Simulation summary

| Formula | Space group | Method | Result |
|---|---|---|---|
| Pt14NiCo | Amm2, no. 38 | r²SCAN | magnetisation 0.38 T; spin polarisation at Fermi level -18 % |
| CrGdOS2 | C2/m, no. 12 | r²SCAN | quadrupole coupling size (O) 2.20 MHz; highest NQR line (O) 0.658 MHz |